* In2Ga2BAs5 (Cm), -1% uniaxial strain along [100]: HSE06 hybrid DFT longest distance from In to its first shell of neighbours 2.625 Å, mean transverse strain 0.127 %
* InFeY (C2/m), at 8 GPa: DFT (PBEsol) longest distance from In to its first shell of neighbours 2.655 Å, change in volume -7.586 %